At the DFT-r2SCAN level, Hf4CN3 (P4/mmm, #123) shows a signed spin polarisation of the current (majority +, minority −) of 0.00 %, a smallest principal value of the plasma frequency tensor of 6.57 eV, a maximum plasma frequency over all directions of 7.59 eV, a ρ × λ of 9.2 10⁻¹⁶ Ω m², a resistivity–mean free path product along the most favorable axis of 8.6 10⁻¹⁶ Ω m² and a ρ × λ (worst-case axis) of 10.8 10⁻¹⁶ Ω m².
At the DFT-r2SCAN level, rock-salt scandium monosulphide (Fm-3m, #225) shows a signed spin polarisation of the current (majority +, minority −) of 0.00 %, a smallest principal value of the plasma frequency tensor of 6.71 eV, a maximum plasma frequency over all directions of 6.71 eV, a ρ × λ of 8.6 10⁻¹⁶ Ω m², a resistivity–mean free path product along the most favorable axis of 8.6 10⁻¹⁶ Ω m² and a ρ × λ (worst-case axis) of 8.6 10⁻¹⁶ Ω m².